Simulation summary

Task: estimate the PBEsol result for CaPdAg4 [#216].
Answer: cell volume V (24 atoms) 446.5 Å³

Q: What does PBE give for TaVMoC2 [R3m]?
A: The cell volume V (hexagonal axes, Z = 3) is 173.6 Å³.

Task: estimate the PBEsol result for Li2VI3F [#71].
Answer: cell volume V 352.8 Å³ and number of formula units Z 2

Task: estimate the r2SCAN result for LaBiO3 [#12].
Answer: cell volume V (60 atoms) 1121 Å³

Task: estimate the PBEsol result for Ag2SiSe3 [Cmc21].
Answer: cell volume V (24 atoms) 573.8 Å³ and volume per atom 23.91 Å³

Task: estimate the r2SCAN+rVV10 result for titanium diselenide [#194].
Answer: cell volume V (6 atoms) 133.8 Å³

Task: estimate the r2SCAN result for CaLaAuCu [#156].
Answer: cell volume V (Z = 1) 106.4 Å³ and volume per atom 26.60 Å³

Q: What does r2SCAN give for CaPbC4N4S4 [#5]?
A: The cell volume V (Z = 2) is 508.7 Å³.

Q: What does MACE-MPA-0 (machine-learned potential) give for anatase-type tin dioxide?
A: The cell volume V (12 atoms) is 169.4 Å³.

Task: estimate the PET-OMat-S (machine-learned potential) result for Li2BaSiSTe3 [#8].
Answer: cell volume V 481.0 Å³ and number of atoms in the cell 16

Q: What does HSE06 give for Al2PAs [#166]?
A: The cell volume V (hexagonal axes) is 408.5 Å³ and the number of atoms in the cell is 24.

Q: What does r2SCAN give for Zr2Zn3Ge [#25]?
A: The cell volume V is 101.9 Å³ and the number of atoms in the cell is 6.

Q: What does PBE give for nickel monosilicide [#59]?
A: The cell volume V (4 atoms) is 46.60 Å³.

Task: estimate the rev-vdW-DF2 result for (SF6)7(PF6) [#229].
Answer: cell volume V 1614 Å³ and number of atoms in the cell 112

Q: What does r2SCAN+U give for Tl6Co2Cl11 [#1]?
A: The cell volume V is 539.4 Å³ and the number of formula units Z is 1.

Task: estimate the PET-MAD-S 1.6 (machine-learned potential) result for Fr2ScInCl6 [#225].
Answer: cell volume V (40 atoms) 1321 Å³